Computed values

With DFT-LDA, we obtain for Bi3TiAl2O9 in P4/mmm, #123 a unit cell volume (15 atoms) of 164.2 Å³.
With EAM (force field), we obtain for TaPt in Pmma (remark: doubtful: it relaxed to a cell whose proportions differ from the given one's by over 8%) a unit cell volume of 66.78 Å³, a number of atoms in the cell of 4 and a volume per atom of 16.69 Å³.
Calculations on Ni3Pt2Ga10 in I4/mmm, #139 with r²SCAN yield a unit cell volume (30 atoms) of 476.1 Å³.
Calculations on RbLiBr2 in I-42d, #122 with r²SCAN yield a unit cell volume of 508.8 Å³ and a number of formula units Z of 4.
Calculations on Na2Mg5Si4O14 in P-1, #2 with r2SCAN+U yield a unit cell volume of 286.5 Å³ and a number of formula units Z of 1.
With r²SCAN, we obtain for VRu2Ga in P4/mmm, #123 a unit cell volume (Z = 1) of 53.70 Å³.
With GGA-PBEsol, we obtain for BiInS3 in P2_1/m, #11 a unit cell volume (10 atoms) of 247.7 Å³ and a volume per atom of 24.77 Å³.
With r²SCAN, we obtain for EuZnBiSb in I4/mmm, #139 a unit cell volume of 439.4 Å³, a number of formula units Z of 4 and a volume per atom of 27.46 Å³.
With r²SCAN, we obtain for disodium carbonate in Pmmn, #59 a unit cell volume of 156.2 Å³ and a number of atoms in the cell of 12.
Calculations on VNi2Si2 in I4/mmm, #139 with BLYP yield a unit cell volume of 131.7 Å³ and a number of atoms in the cell of 10.
Calculations on ZrSi3C4 in P-4m2, #115 with PET-MAD-S 1.6 (machine-learned potential) yield a unit cell volume of 93.68 Å³ and a number of atoms in the cell of 8.
With r²SCAN, we obtain for YBi(BO3)2 in R-3, #148 a unit cell volume (hexagonal axes, 30 atoms) of 373.2 Å³.
Calculations on Ta5Si3F in P6_3/mcm, #193 with r²SCAN yield a unit cell volume (Z = 2) of 266.6 Å³.
With r²SCAN, we obtain for WAl5 in R32, #155 a unit cell volume (hexagonal axes) of 272.1 Å³ and a number of atoms in the cell of 18.
Calculations on hafnium(IV) oxide in Pbcn, #60 with PET-OMAD-S (machine-learned potential) yield a unit cell volume of 144.3 Å³ and a number of formula units Z of 4.
With HSE, we obtain for Ti4LiCu in Cmmm, #65 a unit cell volume of 190.1 Å³ and a number of formula units Z of 2.
With DFT-LDA, we obtain for antifluorite rubidium(I) oxide a unit cell volume (12 atoms) of 284.4 Å³.
With MACE-MPA-0 (machine-learned potential), we obtain for zinc monoselenide in R3m, #160 a unit cell volume (hexagonal axes, Z = 12) of 570.6 Å³.
Calculations on FeCoPd2 in Fm-3m, #225 with EAM (force field) yield a unit cell volume of 209.6 Å³, a number of formula units Z of 4 and a volume per atom of 13.10 Å³.
With r2SCAN+rVV10, we obtain for Pb4SBr6 in Cm, #8 a unit cell volume of 671.2 Å³ and a number of atoms in the cell of 22.
Calculations on orthorhombic CsAgCl2 with GGA-PBE yield a unit cell volume (Z = 4) of 504.1 Å³ and a volume per atom of 31.50 Å³.
With GGA-PBE, we obtain for CdNiS2 in P3m1 a unit cell volume of 83.24 Å³ and a number of atoms in the cell of 4.
Calculations on Sn3Ge4C in P3m1, #156 with BEEF-vdW yield a unit cell volume of 203.9 Å³ and a number of atoms in the cell of 8.
Calculations on tetragonal barium dioxide with MACE-MPA-0 (machine-learned potential) yield a unit cell volume of 104.4 Å³ and a number of atoms in the cell of 6.
With GGA-PBE, we obtain for SrSn2Si2 in P-3m1, #164 a unit cell volume (Z = 1) of 136.6 Å³.
With HISS, we obtain for HfTaCrN3 in C2/m, #12 (remark: doubtful) a unit cell volume (Z = 4) of 252.4 Å³ and a volume per atom of 10.52 Å³.
With GGA-PBEsol, we obtain for Ru2Co3Ni3 in P4mm, #99 a unit cell volume (Z = 1) of 88.68 Å³ and a volume per atom of 11.09 Å³.
With r²SCAN, we obtain for Gd2Ti2O5S2 in I4/mmm a unit cell volume of 332.2 Å³ and a number of atoms in the cell of 22.
Calculations on AgPd3Au2Sn8 in Pm with r²SCAN yield a unit cell volume of 314.4 Å³ and a number of formula units Z of 1.
Calculations on PbF3 in R-3, #148 with GGA-PBE yield a unit cell volume (hexagonal axes) of 359.5 Å³ and a number of atoms in the cell of 24.
With MACE-MPA-0 (machine-learned potential), we obtain for Ga5As4P in Imm2, #44 a unit cell volume of 460.8 Å³ and a number of formula units Z of 2.
Calculations on Cs2Sc2As2O in I4/mmm, #139 with r2SCAN+rVV10 yield a unit cell volume of 367.3 Å³, a number of formula units Z of 2 and a volume per atom of 26.24 Å³.